Formula  Symmetry  Method  Remark  Result
EuInN  No. 129  r²SCAN  -  cell volume (Z = 2) 115.3 Å³; volume per atom 19.21 Å³
ordered Mg0.25Hg0.75Pt  No. 139  r²SCAN  -  unit cell volume (16 atoms) 273.6 Å³; volume per atom 17.10 Å³
AgAuGaSc  No. 216  r²SCAN  -  cell volume (16 atoms) 280.6 Å³
CsBiF6  R-3  GGA-PBE  doubtful  unit-cell volume (hexagonal axes) 509.6 Å³; number of atoms in the cell 24
Ti3Cu4  I4/mmm  r²SCAN  -  cell volume 192.4 Å³; number of atoms in the cell 14
Cs2AmCl8  C2/m  r²SCAN+rVV10  -  conventional cell volume (Z = 2) 743.4 Å³
Ag7Cu2  P-3m1  SevenNet-l3i5 (machine-learned potential)  -  volume of the unit cell (9 atoms) 151.0 Å³
VZnPt7  Imm2  r²SCAN+rVV10  -  unit-cell volume 263.7 Å³; number of atoms in the cell 18
beta-GaS  P63/mmc  rev-vdW-DF2  -  volume of the conventional unit cell 174.6 Å³; number of formula units Z 4
Cu2Ge4Sb5As  Cm  r²SCAN+SOC  -  conventional cell volume 640.6 Å³; number of formula units Z 2
Co2O3Rb  No. 9  r²SCAN+U+rVV10  -  unit cell volume (Z = 4) 341.0 Å³; volume per atom 14.21 Å³
LiNO4Zn  No. 82  r²SCAN  -  unit cell volume (14 atoms) 145.0 Å³
AlLaZn  No. 186  GGA-PBEsol  -  unit cell volume 137.8 Å³; number of atoms in the cell 6
Sn2SeTe  Pmm2  optB86b-vdW  -  unit cell volume (4 atoms) 119.9 Å³
Ag3Al8Ti  No. 21  GGA-PBE  -  unit cell volume 442.6 Å³; number of formula units Z 2
ordered Ga0.4Al0.6Sb  No. 44  PET-MAD-S 1.6 (machine-learned potential)  -  cell volume (20 atoms) 585.7 Å³
BrCs2IORb2  No. 107  GGA-PBEsol  -  cell volume 558.9 Å³; number of atoms in the cell 14
LaMnAu2  P4/mmm  PET-OMat-S (machine-learned potential)  -  unit-cell volume 85.71 Å³; number of atoms in the cell 4; volume per atom 21.43 Å³
MnO8Se2  No. 12  r²SCAN+rVV10  -  volume of the unit cell (Z = 2) 294.8 Å³; volume per atom 13.40 Å³
MoO8TaV2  No. 8  r²SCAN  -  cell volume 303.9 Å³; number of formula units Z 2
Cu6NiRh  No. 123  PET-OMat-S (machine-learned potential)  -  volume of the conventional unit cell 96.04 Å³; number of formula units Z 1
Cu4InSn  No. 216  PET-OMat-S (machine-learned potential)  -  cell volume 372.3 Å³; number of formula units Z 4
LuScF6  P-3m1  GGA-PBE  -  unit cell volume 104.9 Å³; number of atoms in the cell 8
Al3Ta2W  No. 166  rev-vdW-DF2  -  unit cell volume (hexagonal axes) 288.9 Å³; number of formula units Z 3; volume per atom 16.05 Å³